Computed values

NaCl-type InSe was studied in PBE+D3(BJ), where its unit cell volume (8 atoms) equals 199.3 Å³. Within DFT-PBE, MnRh (Pbcm, No. 57) is found to have a unit cell volume (Z = 4) of 109.4 Å³. ZrP2O6H2 (P-3m1) was studied in HSE06+D3(BJ), where its unit cell volume (Z = 1) equals 135.1 Å³. Within EAM (force field), Ni (I4/mmm) is found to have a unit cell volume (2 atoms) of 21.81 Å³ and a volume per atom of 10.90 Å³. F7InKTl (Amm2, No. 38) was studied in DFT (r2SCAN), where its unit cell volume (20 atoms) equals 315.3 Å³ and its volume per atom equals 15.77 Å³. AuGaZr (P6_3mc, No. 186) was studied in DFT (r2SCAN), where its unit cell volume (Z = 2) equals 111.4 Å³. Within r²SCAN+U, Ba2Cu2La2O11Ti2 (P4/mmm, No. 123) is found to have a unit cell volume (19 atoms) of 246.0 Å³. Within r²SCANh, Ac3BN4 (R-3c, No. 167) is found to have a unit cell volume (hexagonal axes) of 808.8 Å³ and a number of formula units Z of 6.